Calculated properties

[r²SCAN] FeNi₉Si₂ in P4/mmm: resistivity times mean free path along worst axis = 30.9 ×10⁻¹⁶ Ω m², spin polarisation of current = 64 %
[r²SCAN] Ti2MnSi2 in Immm: Curie Weiss temperature = -685 K, magnon bandwidth = 223 meV, fastest magnon speed = 78 km/s
[r²SCAN] (001)-oriented ErCu₂Si₂ surface in I4/mmm, top layer a half-occupied layer of Er, then Si: outer atoms move out from slab middle (Er) = -0.38 Å
[HSE06] ordered In₀.₅Sc₀.₅N in P3m1: energy relative to the P-3m1 order with 50% unlike pairs = 11.95 meV/atom